Simulation summary

BiO4Y (P2/c, no. 13), Y monovacancy
functional: r²SCAN with HSE06 band edges
ZPL energy for electron capture by the +2 charge state: 1.16 eV
relaxation energy for electron capture in charge state +2: 0.73 eV
mean energy of the phonons coupled to electron capture by a center of charge +2: 52 meV
lower bound on the Huang–Rhys factor S for electron capture in charge state +2: 13.9
configuration-coordinate crossing-point barrier for electron capture by the +2 charge state: 0.07 eV

Mn6Rh6Ga3Ge (R-3m)
functional: r²SCAN
shear elastic modulus: 58 GPa
modulus of elasticity: 154 GPa

F3ORu (P2_12_12_1, no. 19)
functional: r²SCAN shifted to the HSE06 gap
refractive index n (λ → ∞): 2.53
high-frequency dielectric constant ε∞: 6.40
589 nm refractive index: 2.96
zero-frequency electronic birefringence Δn(0): 0.681
birefringence at 589 nm: 1.145
threshold energy for direct absorption of 1 per micrometer: 2.46 eV

Li4P4Sr3 (Immm, no. 71)
functional: r²SCAN shifted to the HSE06 gap
refractive index n (λ → ∞): 2.70
high-frequency dielectric constant ε∞: 7.29
589 nm refractive index: 3.09
zero-frequency electronic birefringence Δn(0): 0.146
birefringence at 589 nm: 0.107
threshold energy for direct absorption of 1 per micrometer: 1.94 eV

Bi2TeO6 (Cmce)
functional: r²SCAN
Te 5p orbital occupancy per atom: 1.3
centre of gravity of the occupied Te 5p states with respect to the top of the valence band: -5.95 eV
O 2p orbital occupancy per atom: 5.0
centre of gravity of the occupied O 2p states with respect to the top of the valence band: -2.55 eV

CaVSb3 (Pbcm)
functional: r²SCAN+rVV10
net magnetic moment μ: 0.0 Bohr magnetons per atom

Sr4CuTi3O12 (Im-3m)
functional: r²SCAN
shortest Ti–O distance: 1.94 Å
shortest Cu–O distance: 1.95 Å
shortest Sr–O distance: 2.75 Å

AlInMgS4 (Imma, no. 74)
functional: r²SCAN+rVV10
theoretical minimum vertical gap between the valence and conduction bands: 1.52 eV

AgCaSb (P6_3mc, no. 186)
functional: r²SCAN and r²SCAN+rVV10
no: 3.711
nc: 3.690

Ta0.5Nb0.5Ge2 (P6_222, no. 180), chemically disordered alloy
functional: r²SCAN
enthalpy of formation: -0.3 eV atom⁻¹

lutetium hydride oxide (F-43m, no. 216)
functional: r²SCAN
enthalpy of formation: -2.5 eV atom⁻¹

niobium subcarbide (P-3m1, no. 164)
functional: r²SCAN
lowest Γ-point phonon frequency excluding acoustic modes (imaginary reported as negative): 154.5 1/cm

hafnium dioxide (Pbcn, no. 60), using the TiO2 cell parameters
functional: HSE06+BSE
binding energy of the lowest zero-momentum exciton: 0.526 eV
refractive index at 589 nm including excitonic effects: 2.151
experimental value: unstrained HfO2 (phase not stated): refractive index = 1.95 (infrared)

Bi6ZnO7(PO4)2 (C2), N on O's site, site 4c at 0.18 0.69 0.85, in the growth that favours it most
functional: r²SCAN with HSE06 band edges
E_form at the VBM (q = +1): 2.88 eV
E_form at the VBM (q = 0): 3.43 eV
E_form at the VBM (q = -1): 4.85 eV

Ruddlesden-Popper Ba2SnO4 (I4/mmm)
functional: HSE
theoretical band-gap energy: 4.4 eV

BaSi3Zn (Pnma, no. 62)
functional: r²SCAN+rVV10
crystallographic density Dx: 4.44 g cm⁻³
signed distance to the hull of all other phases (positive above): 26 meV atom⁻¹
energy of cohesion: 3.98 eV atom⁻¹
N(EF): 0.18 per eV per atom

SiTi2 (Pnma, no. 62)
functional: r²SCAN
Ti 3d orbital occupancy per atom: 3.0
EF-referenced center of mass of the occupied Ti 3d partial DOS: -1.64 eV
Si 3p orbital occupancy per atom: 3.2
EF-referenced center of mass of the occupied Si 3p partial DOS: -3.25 eV

InSbSe (Cm), self-trapped electron
functional: r²SCAN+rVV10
remark: no self-trapped carrier was found
polaron self-trapping energy: 0.00 eV

Ba14CaN6Na17 (P-1, no. 2)
functional: r²SCAN
net magnetic moment μ: 0.0 Bohr magnetons per atom

junction between In0.125Ga0.875N and In0.25Al0.75N, pseudomorphic on GaN(10−10)
functional: HSE06 + SOC
theoretical bandgap of In0.125Ga0.875N: 2.769 eV
theoretical bandgap of In0.25Al0.75N: 3.597 eV

monoclinic rubidium tantalate, native O interstitial, in the growth limit that most favours this defect
functional: r²SCAN with HSE06 band edges
E_form at the VBM (q = +2): -0.06 eV
E_form at the VBM (q = +1): 0.44 eV
E_form at the VBM (q = 0): 1.53 eV
E_form at the VBM (q = -1): 4.46 eV
E_form at the VBM (q = -2): 7.12 eV

BiHf2NaO6 (Imm2, no. 44), +2% axial strain in the [001] direction
functional: HSE
cell volume per atom: 13 Å³/atom

NiPd3Te8 (C2/m, no. 12)
functional: r²SCAN+rVV10
hyperbolic bandwidth: 0.00 eV
interband ε2 averaged over 800–2500 nm: 52

I6MgPb2 (P-31m, no. 162)
functional: HSE06+D3
lowest Γ-point phonon frequency excluding acoustic modes (imaginary reported as negative): 14.58 1/cm